Within PET-MAD-S 1.6+D3(BJ) (machine-learned potential), BeZn<sub>3</sub>SeS<sub>3</sub> in Pmm2 is found to have a unit cell volume (Z = 1) of 148.9 Å³.

Within r2SCAN+rVV10, ZnSb<sub>2</sub>F<sub>12</sub> in R-3 is found to have a unit cell volume (hexagonal axes) of 576.0 Å³ and a number of atoms in the cell of 45.